SmSnF₇ [P2₁/c], at a temperature of 600 K | r2SCAN | cubic anharmonicity of the forces at classical thermal amplitudes as a percentage of the harmonic term 26 | percentage share of four-phonon interactions in the scattering of heat-conducting phonons 21 | percent of lattice heat conduction due to interband phonon tunneling 45
SrSnSi₃O₉ [P-6c2], at a temperature of 600 K | r2SCAN | cubic anharmonicity of the forces at classical thermal amplitudes as a percentage of the harmonic term 19 | percentage share of four-phonon interactions in the scattering of heat-conducting phonons 11 | percent of lattice heat conduction due to interband phonon tunneling 28
Ba3Si2B6O16 [P-1], at 300 K | r2SCAN | cubic anharmonicity of the forces at classical thermal amplitudes as a percentage of the harmonic term 12 | percentage share of four-phonon interactions in the scattering of heat-conducting phonons 10 | percent of lattice heat conduction due to interband phonon tunneling 11
La₂Fe₂S₅ [Cmc2₁], at a temperature of 300 K | r2SCAN | cubic anharmonicity of the forces at classical thermal amplitudes as a percentage of the harmonic term 19 | percentage share of four-phonon interactions in the scattering of heat-conducting phonons 20 | percent of lattice heat conduction due to interband phonon tunneling 35